DFT results

Within LDA, Ag2Au2TeSe (Cmm2) is found to have a unit-cell volume of 279.8 Å³ and a number of formula units Z of 2.
Within rVV10, B2 TiOs (Pm3̄m) is found to have a cell volume V of 30.22 Å³ and a number of formula units Z of 1.
Within r²SCAN, MgCd₃SeTe₃ (Pmm2) is found to have a volume of the conventional unit cell of 264.0 Å³, a number of formula units Z of 1 and a volume per atom of 32.99 Å³.
LuAlO3 (Pnma) was studied in r²SCAN, where its unit cell volume equals 198.9 Å³ and its number of atoms in the cell equals 20.
Within PBEsol, MgIr₂O₄ (Fd3̄m) is found to have a unit cell volume of 649.2 Å³, a number of formula units Z of 8 and a volume per atom of 11.59 Å³.
anticotunnite magnesium silicide was studied in LAK, where its volume of the conventional unit cell (12 atoms) equals 230.6 Å³ and its volume per atom equals 19.22 Å³.
PtWSe₄ (P2/m) was studied in LDA, where its unit cell volume equals 124.5 Å³ and its number of formula units Z equals 1.
Within PBEsol, HfTiTa4Nb2C8 (P-1) is found to have a unit cell volume of 175.7 Å³ and a number of formula units Z of 1.
Y3Pd3Cu2 (Cmcm) was studied in r²SCAN, where its cell volume V equals 627.2 Å³ and its number of atoms in the cell equals 32.
Within PET-OMat-S (machine-learned potential), GaInAlN₃ (Imm2) is found to have a unit-cell volume of 126.1 Å³ and a number of atoms in the cell of 12.
Within MACE-MPA-0 (machine-learned potential), TaWMo (Amm2) is found to have a conventional cell volume of 198.6 Å³ and a number of formula units Z of 4.
MoW₂Sn₆ (C222) was studied in PBE, where its unit cell volume (18 atoms) equals 358.4 Å³ and its volume per atom equals 19.91 Å³.
CsTbMgTe₃ (Cmcm) was studied in r2SCAN+rVV10, where its unit cell volume (Z = 4) equals 891.8 Å³ and its volume per atom equals 37.16 Å³.
Within r²SCAN, Zr₆RuZn (I4/mmm) is found to have a unit cell volume (16 atoms) of 327.8 Å³.
hafnium indium carbide MAX phase (P6₃/mmc) was studied in PW91, where its volume of the conventional unit cell equals 142.6 Å³, its number of formula units Z equals 2 and its volume per atom equals 17.82 Å³.
Ti₄SnN₂O (P6̄m2) was studied in SevenNet-l3i5 (machine-learned potential), where its conventional cell volume equals 99.61 Å³ and its number of atoms in the cell equals 8.
Within r²SCAN, CdInBiSe (R3m) is found to have a cell volume V (hexagonal axes, 12 atoms) of 405.2 Å³.
ScPdGa (P6̄m2) was studied in SevenNet-l3i5 (machine-learned potential), where its cell volume V equals 53.18 Å³ and its number of atoms in the cell equals 3.
Within PET-OMat-S (machine-learned potential), PtPdCo₂ (Cmmm) is found to have a volume of the conventional unit cell of 106.9 Å³, a number of atoms in the cell of 8 and a volume per atom of 13.36 Å³.
Within AM05, BaCdPt₂In (F222) is found to have a volume of the unit cell of 467.4 Å³, a number of atoms in the cell of 20 and a volume per atom of 23.37 Å³.
Within vdW-DF-C09, LiMg2Hg (Fm-3m) is found to have a volume of the unit cell of 294.1 Å³, a number of formula units Z of 4 and a volume per atom of 18.38 Å³.
La2TbAl6 (P6/mmm) was studied in r²SCAN, where its conventional cell volume equals 209.8 Å³, its number of atoms in the cell equals 9 and its volume per atom equals 23.31 Å³.
Within r2SCAN-L, Sc₅Ru₄In (P4/mmm) is found to have a volume of the unit cell (Z = 1) of 177.2 Å³.
Within r²SCAN, ZrSnF₆ (R3̄) is found to have a unit-cell volume (hexagonal axes, Z = 3) of 492.2 Å³.